Simulation summary

| compound | space group | case | method | remark | result |
|---|---|---|---|---|---|
| ZrPd$_{14}$Sn | P4/mmm, no. 123 | neutral point defect V$_{\mathrm{Pd}}$ (site 1 of 5), 32-atom host supercell, chemical potentials taken from the elemental phases | SevenNet-l3i5 (machine-learned potential) | - | defect formation energy 1.07 eV |
| Pd$_5$Te | C2/m, no. 12 | - | PET-OMat-S (machine-learned potential) | - | volume 16.6 Å³/atom |
| Nb$_2$FeAl$_3$ | P6$_3$/mmc, no. 194 | - | r2SCAN | - | interband ε2 (3 eV) 17; interband ε2 (5 eV) 7.9 |
| wurtzite MgSe | P63mc | +2.4% biaxial strain in the (11-20) plane | r2SCAN | - | volume 26.9 Å³/atom |
| Cs$_2$MnV$_2$O$_6$Br$_2$ | Cmm2, no. 35 | - | r2SCAN+U and HSE06 | - | strongest infrared line 690 cm-1; strongest infrared line's intensity 3280 km/mol; total infrared intensity 8363 km/mol; highest polar longitudinal frequency 1020 cm-1 |
| CaNb$_3$O$_8$ | Cm, no. 8 | - | r2SCAN | - | density 4.30 g/cm³ |
| Sr$_2$In$_2$O$_5$ | C2/m, no. 12 | point defect Li$_{\mathrm{Sr}}$ | HSE06 | further charges may be stable | transition level above valence band (+1/0) 0.09 eV; transition level below conduction band (+1/0) 2.94 eV; transition level above valence band (0/-1) 0.69 eV; transition level below conduction band (0/-1) 2.34 eV |
| CeIn2GaCl6 | P21/c | - | r2SCAN+U | - | electrons per atom (filled shells, Ce 5d) 1.5; electrons per atom (filled shells, Ce 4f) 1.2; band centre from the valence band top (filled shells, Ce 4f) -0.18 eV; electrons per atom (filled shells, In 5s) 1.9; band centre from the valence band top (filled shells, In 5s) -2.44 eV; electrons per atom (filled shells, In 5p) 0.7 |
| Ba2MgAg7 | P-4m2 | - | r2SCAN | - | interband ε2 (3 eV) 3.4; interband ε2 (5 eV) 4.1 |
| AgAlO2 | P63/mmc | +2% biaxial strain in the (0001) plane, other dimensions held | HSE06 | - | theoretical smallest direct gap 4.100 eV |
| Mn$_6$TaO$_{12}$ | R$\bar{3}$, no. 148 | - | r2SCAN+U | - | magnetisation 1.33 T; spin polarisation at Fermi level 100 % |
| MnTa2Se2S4 | Cc | - | r2SCAN+rVV10 | - | energy of formation -0.99 eV/atom |